Formula & Space group & Functional & Result & experimental value \\
\hline
Zn$_{2}$InSe$_{4}$ & I$\bar{4}$ & r²SCAN+rVV10 & shear modulus G 12 GPa; Young's modulus (Y) 34 GPa & - \\
Y$_{2}$NiIrB$_{2}$N$_{2}$ & P$\bar{4}$m2 & DFT-r2SCAN & shear modulus G 113 GPa; Young's modulus (Y) 286 GPa; Poisson's ratio σ 0.27; density 8.25 g cm⁻³; bulk modulus −V(∂P/∂V) 209 GPa; A$_{U}$ 0.28 & - \\
LaPtAgSn$_{2}$ & P4/nmm & DFT-r2SCAN & shear modulus G 32.6 GPa; Young's modulus (Y) 87.9 GPa; Poisson's ratio σ 0.35; density 9.58 g cm⁻³; bulk modulus −V(∂P/∂V) 94.7 GPa; A$_{U}$ 0.34 & - \\
Mn$_{4}$Ir$_{7}$Ge$_{6}$ & Im$\bar{3}$m & DFT-r2SCAN & shear modulus G 86.0 GPa; Young's modulus (Y) 225 GPa; Poisson's ratio σ 0.31; density 12.8 g cm⁻³; bulk modulus −V(∂P/∂V) 193 GPa; A$_{U}$ 0.19 & - \\
Sc$_{6}$Ni$_{5}$Pt & Cmmm & DFT-r2SCAN & shear modulus G 48.9 GPa; Young's modulus (Y) 129 GPa; Poisson's ratio σ 0.32; density 6.57 g cm⁻³; bulk modulus −V(∂P/∂V) 122 GPa; A$_{U}$ 0.03 & - \\
CaYIn$_{2}$Te$_{4}$ & P2/m & r²SCAN+rVV10 & shear modulus G 22.2 GPa; Young's modulus (Y) 55.8 GPa; Poisson's ratio σ 0.26; density 5.61 g cm⁻³; bulk modulus −V(∂P/∂V) 37.7 GPa; A$_{U}$ 1.3 & - \\
Ag2SiS3 & Cmc21 & DFT-r2SCAN & shear modulus G 15 GPa; Young's modulus (Y) 41 GPa & - \\
YPtSb & F-43m & DFT-r2SCAN & shear modulus G 53 GPa; Young's modulus (Y) 136 GPa & - \\
garnet-type Cd$_{3}$Ga$_{2}$Ge$_{3}$O$_{12}$ & - & DFT-r2SCAN & shear modulus G 71 GPa; Young's modulus (Y) 184 GPa & - \\
Sc$_{2}$GeTe$_{4}$ & C2/m & DFT-r2SCAN & shear modulus G 24 GPa; Young's modulus (Y) 60 GPa & - \\
LiNb$_{2}$O$_{5}$ & Cmcm & DFT-r2SCAN & shear modulus G 50.1 GPa; Young's modulus (Y) 134 GPa; Poisson's ratio σ 0.33; density 4.52 g cm⁻³; bulk modulus −V(∂P/∂V) 128 GPa; A$_{U}$ 0.50 & - \\
BeCdGe2P4 & I-4 & DFT-r2SCAN & shear modulus G 51.3 GPa; Young's modulus (Y) 127 GPa; Poisson's ratio σ 0.24; density 4.08 g cm⁻³; bulk modulus −V(∂P/∂V) 81.5 GPa; A$_{U}$ 0.40 & - \\
Ti$_{5}$PdPt$_{4}$ & P4/mmm & DFT-r2SCAN & shear modulus G 91.8 GPa; Young's modulus (Y) 239 GPa; Poisson's ratio σ 0.30; density 12.2 g cm⁻³; bulk modulus −V(∂P/∂V) 200 GPa; A$_{U}$ 0.84 & - \\
Ca$_{4}$GeP$_{4}$ & P4$_{2}$/nmc & DFT-r2SCAN & shear modulus G 33.9 GPa; Young's modulus (Y) 85.1 GPa; Poisson's ratio σ 0.25; density 2.78 g cm⁻³; bulk modulus −V(∂P/∂V) 57.2 GPa; A$_{U}$ 0.20 & - \\
Sr2LaSbO6 & P21/c & DFT-r2SCAN & shear modulus G 58.5 GPa; Young's modulus (Y) 153 GPa; Poisson's ratio σ 0.30; density 5.85 g cm⁻³; bulk modulus −V(∂P/∂V) 130 GPa; A$_{U}$ 0.37 & Sr2LaSbO6 (cubic, Fm-3m): density 5.91 g/cm³ \\
La$_{3}$NiSiS$_{7}$ & P1 & DFT-r2SCAN & shear modulus G 32.1 GPa; Young's modulus (Y) 82.9 GPa; Poisson's ratio σ 0.29; density 4.45 g cm⁻³; bulk modulus −V(∂P/∂V) 65.9 GPa; A$_{U}$ 0.12 & - \\
CrSnV$_{3}$Te$_{8}$ & R3m & r²SCAN+rVV10 & shear modulus G 22.4 GPa; Young's modulus (Y) 57.4 GPa; Poisson's ratio σ 0.28; density 6.14 g cm⁻³; bulk modulus −V(∂P/∂V) 43.8 GPa; A$_{U}$ 0.36 & - \\
Zr$_{5}$TiIr$_{6}$ & C2/m & DFT-r2SCAN & shear modulus G 72.5 GPa; Young's modulus (Y) 194 GPa; Poisson's ratio σ 0.34; density 12.9 g cm⁻³; bulk modulus −V(∂P/∂V) 201 GPa; A$_{U}$ 0.78 & - \\
SrCa$_{2}$Ag$_{2}$Al$_{7}$ & R$\bar{3}$m & DFT-r2SCAN & shear modulus G 46.3 GPa; Young's modulus (Y) 113 GPa; Poisson's ratio σ 0.22; density 3.83 g cm⁻³; bulk modulus −V(∂P/∂V) 67.4 GPa; A$_{U}$ 0.04 & - \\
Th$_{2}$Pd$_{2}$In & P4/mbm & DFT-r2SCAN & shear modulus G 34 GPa; Young's modulus (Y) 92 GPa & - \\
BaSmAlO$_{4}$ & P2$_{1}$2$_{1}$2$_{1}$ & DFT-r2SCAN & shear modulus G 64 GPa; Young's modulus (Y) 164 GPa & - \\
ZnCo$_{2}$F$_{6}$ & P$\bar{3}$1m & r²SCAN+U & shear modulus G 39.4 GPa; Young's modulus (Y) 106 GPa; Poisson's ratio σ 0.34; density 4.82 g cm⁻³; bulk modulus −V(∂P/∂V) 107 GPa; A$_{U}$ 0.60 & - \\
CrFeB2 & Amm2 & DFT-r2SCAN & shear modulus G 206 GPa; Young's modulus (Y) 498 GPa; Poisson's ratio σ 0.21; density 6.54 g cm⁻³; bulk modulus −V(∂P/∂V) 283 GPa; A$_{U}$ 0.10 & - \\
BeZnSnAs2Po & P3m1 & r²SCAN+rVV10 & shear modulus G 31 GPa; Young's modulus (Y) 80 GPa & - \\